CGeSi4 [Imm2] was studied in PET-MAD-S 1.6 (machine-learned potential), where its cell volume V equals 200.3 Å³ and its number of atoms in the cell equals 12.
americium sulfide (Am₄S₇) [P4̄2m] was studied in DFT-r2SCAN, where its cell volume V equals 243.2 Å³ and its number of formula units Z equals 1.
Within WC, zirconium niobium nitride (ZrNbN₂) [P4/mmm] is found to have a cell volume V (4 atoms) of 44.79 Å³ and a volume per atom of 11.20 Å³.
Within MS-B86bl, calcium copper oxide (Ca₂CuO₃) [Immm] is found to have a cell volume V of 155.6 Å³ and a number of atoms in the cell of 12.
PtAgCuAl [P42/mmc] was studied in optB88-vdW, where its cell volume V equals 118.3 Å³, its number of formula units Z equals 2 and its volume per atom equals 14.79 Å³.
Within DFT-r2SCAN, Sm₄PdCu₃ intermetallic [Pmm2] is found to have a cell volume V (8 atoms) of 183.2 Å³ and a volume per atom of 22.90 Å³.
Within OFR2, Ru₂Ir intermetallic [P6₃/mmc] is found to have a cell volume V of 81.86 Å³ and a number of atoms in the cell of 6.
Cd₂SSe [R3̄m] was studied in DFT-PBEsol, where its cell volume V (hexagonal axes) equals 252.6 Å³ and its number of formula units Z equals 3.
Within DFT-PBEsol, MoIr [P4/mmm] is found to have a cell volume V of 29.11 Å³ and a number of atoms in the cell of 2.
AlTi [C2/m] was studied in SevenNet-0 (machine-learned potential), where its cell volume V equals 357.9 Å³ and its number of formula units Z equals 10.
RbCrS [P4/nmm] was studied in DFT-r2SCAN, where its cell volume V (6 atoms) equals 186.2 Å³.
strontium yttrium silver selenide (SrYAgSe₃) [Cmcm] was studied in DFT-HSE06, where its cell volume V equals 618.6 Å³ and its number of formula units Z equals 4.
lanthanum scandium tantalum oxide (LaScTa₂O₈) [Cm] was studied in DFT-PBEsol, where its cell volume V (24 atoms) equals 318.6 Å³.
BiGaSe2Te [R3m] was studied in optB88-vdW, where its cell volume V (hexagonal axes) equals 431.5 Å³ and its number of formula units Z equals 3.
Within DFT-r2SCAN, CsPH2 [P21] is found to have a cell volume V of 179.7 Å³ and a number of atoms in the cell of 8.
Within DFT-r2SCAN, thallium indium selenide (TlInSe) [C2/m] is found to have a cell volume V of 365.5 Å³ and a number of formula units Z of 4.
Mg₄AgAl₃ intermetallic [P4/mmm] was studied in DFT-HSE06, where its cell volume V equals 152.2 Å³ and its number of formula units Z equals 1.
Within PET-OMAD-S (machine-learned potential), CuAu-ordered InGaSb₂ is found to have a cell volume V of 126.0 Å³ and a number of formula units Z of 1.
Within DFT-PBEsol, ZnGa₂S₂TeSe [P1] is found to have a cell volume V of 165.6 Å³ and a number of formula units Z of 1.
Within DFT-HSE06, rutile GeO₂ [P4₂/mnm] is found to have a cell volume V (6 atoms) of 55.62 Å³ and a volume per atom of 9.270 Å³.
magnesium zinc telluride (MgZnTe₂) [R3m] was studied in DFT-r2SCAN, where its cell volume V (hexagonal axes) equals 373.7 Å³ and its number of formula units Z equals 3.
Within DFT-PBEsol, scandium bismuth iron oxide (ScBiFe₂O₆) [R3] is found to have a cell volume V (hexagonal axes, 30 atoms) of 327.9 Å³.
1T-TaSe₂ was studied in r2SCAN+rVV10, where its cell volume V equals 66.51 Å³ and its number of atoms in the cell equals 3.
Within DFT-r2SCAN, BaZrAu2Ga2 [Amm2] is found to have a cell volume V of 276.6 Å³ and a number of atoms in the cell of 12.
chromium molybdenum iron arsenide (CrMoFe₂As₄) [Pm] was studied in DFT-PBEsol, where its cell volume V equals 112.7 Å³ and its number of atoms in the cell equals 8.
SnSi3O8 [Pmmm] was studied in MS-B86bl, where its cell volume V equals 109.4 Å³ and its number of formula units Z equals 1.
InGa₂BP₃Sb [Amm2] was studied in DFT-HSE06, where its cell volume V (16 atoms) equals 336.6 Å³ and its volume per atom equals 21.04 Å³.
Within r2SCAN+U, ZrV(PO₄)₂ [C2/m] is found to have a cell volume V (Z = 2) of 286.1 Å³.
Within optB88-vdW, zirconium tantalum carbide (ZrTa₃C₄) [Cmmm] is found to have a cell volume V (16 atoms) of 185.5 Å³.
TiCoNi2Ge4 [Pm] was studied in DFT-PBEsol, where its cell volume V equals 110.5 Å³, its number of formula units Z equals 1 and its volume per atom equals 13.81 Å³.
Within DFT-HSE06, chromium niobium oxide (CrNbO₄) [Imma] is found to have a cell volume V (24 atoms) of 254.4 Å³ and a volume per atom of 10.60 Å³.
Within HSE06+D3, GeSb2I2 [R-3m] is found to have a cell volume V (hexagonal axes) of 493.8 Å³, a number of atoms in the cell of 15 and a volume per atom of 32.92 Å³.